Simulation summary

Mg4AuCu (I422, no. 97) by PET-MAD-S 1.6 (machine-learned potential) => lowest q = 0 optical phonon frequency ν_opt (minus sign if imaginary) 105.8 cm⁻¹
ordered ScGa0.5Al1.5 (R-3m, no. 166) by HSE06 => lowest q = 0 optical phonon frequency ν_opt (minus sign if imaginary) 117.3 cm⁻¹
MnPt8 (I4/mmm) by r²SCAN => lowest q = 0 optical phonon frequency ν_opt (minus sign if imaginary) 93.24 cm⁻¹
Sc3HfZr2Ni6 (C2/m, no. 12), (001) biaxial strain, ε = +1% by PET-MAD-S 1.6 (machine-learned potential) => lowest q = 0 optical phonon frequency ν_opt (minus sign if imaginary) -34.41 cm⁻¹
Y2N (I41/amd, no. 141) by PET-OMat-S (machine-learned potential) => lowest q = 0 optical phonon frequency ν_opt (minus sign if imaginary) 124.7 cm⁻¹
LiYPdPb (F-43m, no. 216) by PBEsol => lowest q = 0 optical phonon frequency ν_opt (minus sign if imaginary) 116.5 cm⁻¹, Δn (ne − no) 0.000
Al2HfN2 (R-3m, no. 166), using the Sc2HfN2 cell parameters by BEEF-vdW => lowest q = 0 optical phonon frequency ν_opt (minus sign if imaginary) 89.57 cm⁻¹
CrMo3Ru2 (R-3m, no. 166), (11-20) biaxial strain, ε = +1.2% by r²SCAN => lowest q = 0 optical phonon frequency ν_opt (minus sign if imaginary) 78.75 cm⁻¹
ZrNbAl4 (F-43m, no. 216) by PBEsol => lowest q = 0 optical phonon frequency ν_opt (minus sign if imaginary) 142.1 cm⁻¹
FeCo2Pb (Fm-3m, no. 225), using the FeCo2Ge cell parameters by r²SCAN => lowest q = 0 optical phonon frequency ν_opt (minus sign if imaginary) 232.5 cm⁻¹
Zn2SiO4 phase III, biaxially strained by +1% in the (010) plane, cell otherwise fixed by r²SCAN => lowest q = 0 optical phonon frequency ν_opt (minus sign if imaginary) 68.71 cm⁻¹, average electronic part of the relative permittivity 2.984, static refractive index n(0) averaged over directions 1.727 [lab value: unstrained Zn2SiO4 (willemite): refractive index = 1.691 (natural mineral)]
CaZnSn (P63mc, no. 186), at 0.5 gigapascals by r²SCAN => lowest q = 0 optical phonon frequency ν_opt (minus sign if imaginary) 91.27 cm⁻¹